Calculated properties

SrBiO3 (space group C2/m) / DFT-r2SCAN / average Sr Bader charge 1.64 e / average Bi Bader charge 2.25 e / average O Bader charge -1.30 e
KLi2BO3 (space group Pnma) / DFT-r2SCAN / highest LO frequency of the IR-active modes 1396 cm^-1
monoclinic C6H3N3O9 (space group P21, No. 4) / r2SCAN+rVV10 / electron occupation of the 2p subshell per nitrogen atom 1.8 / nitrogen 2p band centre (filled states only, valence band top at zero) -7.74 eV
monoclinic CaSc2Te4 (space group P2/m, No. 10) / r2SCAN+rVV10 / net spin moment 0.00 μB per atom
monoclinic EuSnF7 (space group P21, No. 4) / DFT-r2SCAN / rms displacement u_rms of Eu along [100] at T = 298 K 0.079 Å / u_rms(Eu) along b at 298 K 0.078 Å / root-mean-square displacement of europium along the c axis at 298 K 0.076 Å / rms displacement u_rms of Sn along [100] at T = 298 K 0.077 Å / u_rms(Sn) along b at 298 K 0.080 Å / root-mean-square displacement of tin along the c axis at 298 K 0.073 Å
orthorhombic AgPdIn2Bi2 (space group F222, No. 22) / DFT-PBEsol / softest optical mode frequency at q = 0 (negative if unstable) 50.93 cm^-1
Ca2ZrSnP2N2 (space group P2/m) / DFT-HSE06 (remark: doubtful: it includes the strain energy of another functional's geometry) / E_f -0.62 eV atom⁻¹
orthorhombic Mg6Pt5 (space group Cmmm, No. 65) / DFT-r2SCAN / width of the photon-energy range with hyperbolic dispersion 0.00 eV / mean imaginary dielectric constant ε₂ due to interband transitions at wavelengths of 800 to 2500 nm 42
orthorhombic Y2HfIn2 (space group Immm, No. 71) / SevenNet-l3i5 (machine-learned potential) (remark: doubtful: it relaxed to a cell whose proportions differ from the given one's by over 8%) / softest optical mode frequency at q = 0 (negative if unstable) 38.88 cm^-1
orthorhombic PdGaF7 (space group C2221, No. 20) / r2SCAN+rVV10 / density ρ 5.00 g/cm³ / energy relative to competing phases 35 meV per atom / E_coh per atom 3.57 eV atom⁻¹
tetragonal ZnSc2Zr (space group P4/mmm, No. 123) / DFT-HSE06 (remark: doubtful: it includes the strain energy of another functional's geometry) / E_f -0.20 eV atom⁻¹
BiGaO3 (001)/Bi4Ge3O12 (100) / r2SCAN+rVV10 with HSE06 band edges / valence band offset (BiGaO3 relative to Bi4Ge3O12) 0.435 eV / conduction band offset (BiGaO3 relative to Bi4Ge3O12) -1.21 eV
monoclinic La6SbP2S3 (space group C2/m, No. 12) / r2SCAN+rVV10 / C46 -11.2 GPa
tetragonal Cs2NaMnF6 (space group I4/mmm, No. 139) / DFT-HSE06 / calculated minimum vertical gap between the valence and conduction bands 3.62 eV
rhombohedral Rb2NaPu3O12 (space group R-3m, No. 166) / DFT-r2SCAN / first-neighbor distance r(Pu–O) 1.80 Å / first-neighbor distance r(Na–O) 2.38 Å / first-neighbor distance r(Rb–O) 3.15 Å
SrMg2As2 (10-11)/SrS2 (112) junction / r2SCAN+rVV10 / ideal work of separation 0.70 J/m² / shortest distance across the interface 2.32 Å / interface dipole barrier -0.14 eV